DFT results

Q: What does r²SCAN+rVV10 shifted to the HSE06 gap give for K<sub>4</sub>CdAsP [R3m, no. 160]?
A: The calculated blueshift of the absorption onset from the bandgap is 0.67 eV, the direct absorption onset at α = 10 μm⁻¹ is 2.55 eV, the direct contribution to the absorption coefficient at 589 nm is 1.8 per μm and the maximum theoretical PV efficiency for a 0.5-micrometer-thick absorber (direct absorption only) is 16.3 %.

Q: What does r²SCAN+rVV10 give for a PtSe<sub>2</sub> (0001) (P-3m1)/Bi<sub>2</sub>Te<sub>3</sub> (0001) (R-3m) junction (remark: this method failed a lab check: work of separation)?
A: The interfacial work of separation is 0.27 J/m^2.

Q: What does r²SCAN give for RhPtGa<sub>4</sub> [P4/mmm, no. 123]?
A: The avg. Bader vol. (Rh) is 20.6 Å^3, the avg. Bader vol. (Pt) is 23.8 Å^3 and the avg. Bader vol. (Ga) is 14.5 Å^3.

Task: estimate the r²SCAN+D3(BJ)-ATM result for tetragonal LiYO2 [I41/amd].
Answer: static dielectric constant 34.6

Task: estimate the r²SCAN result for Sc<sub>2</sub>AsSe [Pmmn, no. 59].
Answer: K<sub>0</sub> 88 GPa

Q: What does r²SCAN give for Ba2(BO3)Br [P-3m1]?
A: The avg. on-site spring constant k of Ba is 102 N/m, the avg. on-site spring constant k of B is 584 N/m, the avg. on-site spring constant k of O is 268 N/m and the avg. on-site spring constant k of Br is 38 N/m.

Task: estimate the r²SCAN result for CaY<sub>2</sub>O<sub>4</sub> [Cmcm, no. 63].
Answer: average electron effective mass 0.81 mₑ

Task: estimate the r²SCAN result for Ta<sub>2</sub>NbW<sub>8</sub> [C2/m, no. 12].
Answer: density ρ 17.76 g/cc, E<sub>hull</sub> (compound itself excluded from the hull) 18 meV per atom, E<sub>coh</sub> 7.90 eV atom⁻¹ and D(E<sub>F</sub>) 0.37 per eV per atom

Q: What does r²SCAN give for La<sub>8</sub>RuIrPd<sub>2</sub> [P2/m, no. 10]?
A: The ρλ figure of merit along the worst transport axis is 35.1 ×10⁻¹⁶ Ω m².

Task: estimate the r²SCAN result for Fe4NiGe2 [R-3m].
Answer: C11 276 GPa, C12 136 GPa, C13 91.1 GPa, C33 211 GPa, C44 50.5 GPa and C14 17.0 GPa

Q: What does HSE06+SOC give for holes in SrGe(PO4)2 [C2/c]?
A: The thermoelectric power at 300 K and a carrier density of 1e+18 cm⁻³ is 620 uV/K, the thermoelectric power at 300 K and a carrier density of 1e+19 cm⁻³ is 422 uV/K, the thermoelectric power at 300 K and a carrier density of 1e+20 cm⁻³ is 232 uV/K and the thermoelectric power at 300 K and a carrier density of 1e+21 cm⁻³ is 96 uV/K.

Q: What does r²SCAN give for Sr4Zr3TiO12 [P-1]?
A: The high-frequency dielectric constant is 4.54, the ionic dielectric constant ε<sub>ion</sub> is 131, the n is 2.13, the Δn is 0.015, the reflectance R (hν < E<sub>g</sub>) is 0.130 and the α<sub>el</sub> is 34.6 Å³ per formula unit.

Task: estimate the r²SCAN+rVV10 result for Ag<sub>2</sub>MgSnTe<sub>4</sub> [I-4, no. 82].
Answer: largest phonon frequency in the Brillouin zone 261 cm^-1, zone-center wavenumber ν<sub>LO</sub> of the highest longitudinal mode 261 cm^-1, mean phonon frequency 115 cm^-1, Debye temp. (from avg. phonon frequency) 222 K, largest frequency gap in the phonon band structure 53 cm^-1 and zero-point energy correction 21.5 meV per atom

Task: estimate the r²SCAN+rVV10 result for C<sub>18</sub>H<sub>20</sub>N<sub>2</sub>S<sub>2</sub> [P-1, no. 2].
Answer: S 3p electron count per atom (filled states) 3.9 and DOS-weighted average of E − E<sub>VBM</sub> over occupied S 3p states -3.04 eV

Task: estimate the GGA-PBEsol result for Ti<sub>2</sub>Al<sub>3</sub> [I4/mmm, no. 139] (remark: without LO-TO splitting).
Answer: ω<sub>max</sub>(Γ) 315 cm^-1

Q: What does r²SCAN with HSE06 band edges give for Cd on Ag's site in Ag6Mo10O33 [P-1] (site 2i at 0.49 0.45 0.76) (remark: further charges may be stable)?
A: The number of unpaired electrons (q = +1) is 0.00 and the number of unpaired electrons (q = 0) is 1.